DFT results

We ran r2SCAN with HSE06 band edges on the NbS/GaN(0001) interface (remark: this method failed its lab check) and found that its Schottky barrier Φ_n is -0.36 eV and its Schottky barrier Φ_p is 3.51 eV.
We ran r2SCAN with HSE06 band edges on the CuZn/3C-SiC(001) interface (remark: this method failed its lab check) and found that its Schottky barrier Φ_n is 0.51 eV and its Schottky barrier Φ_p is 1.72 eV.
When a Cu(111) coating on rhombohedral perovskite-type LaAlO3(10−10) is calculated with r2SCAN+rVV10 with HSE06 band edges, the Schottky barrier Φ_n is 1.72 eV.
When a Cu(001) coating on Si3N4(0001) (α-silicon nitride type) is calculated with r2SCAN+rVV10 with HSE06 band edges, the Schottky barrier Φ_n is 3.94 eV.